First-principles data

| formula | symmetry | system | theory | result |
|---|---|---|---|---|
| SrAl2GeO6 | C2/c | at 300 K | DFT (r2SCAN) | phonon thermal conductivity (κ_ph) 2.9 W/m-K; lattice thermal conductivity κ_l in the absence of isotopic disorder 2.9 W/m-K; polycrystalline lattice thermal conductivity (100 nm grain size) 2.4 W/m-K; thermal diffusivity α (lattice only) 1.4 mm²/s; heat capacity at constant volume (C_v) 2.09 MJ/(m³ K); heat-capacity-weighted anharmonic linewidth (% of frequency) 3.0 |
| Gd(SO4)Cl | P21/c | at 300 K | DFT (r2SCAN) | lattice part of the thermal conductivity along c 1.1 W/m-K |
| MgZn2S3 | Cmc2_1, no. 36 | for T = 300 K | DFT (r2SCAN) | a-axis phonon thermal conductivity κ_ph 14 W/m-K; phonon thermal conductivity along b 16 W/m-K; lattice part of the thermal conductivity along c 17 W/m-K |
| LiCaUF8 | I-4 | at 300 K | r2SCAN+U | phonon thermal conductivity (κ_ph) 1.9 W/m-K; lattice thermal conductivity κ_l in the absence of isotopic disorder 1.9 W/m-K; polycrystalline lattice thermal conductivity (100 nm grain size) 1.5 W/m-K; thermal diffusivity α (lattice only) 0.71 mm²/s; heat capacity at constant volume (C_v) 2.60 MJ/(m³ K); heat-capacity-weighted anharmonic linewidth (% of frequency) 6.6 |